Crystal	Symmetry	Case	Functional	Minimum optical phonon frequency ω_min at the Γ point (imaginary modes negative) [cm⁻¹]
tetragonal Zr5Ru3	P4/mmm	under uniaxial strain of -2.25% in the [110] direction	CHGNet 0.3.0 (machine-learned potential)	28.15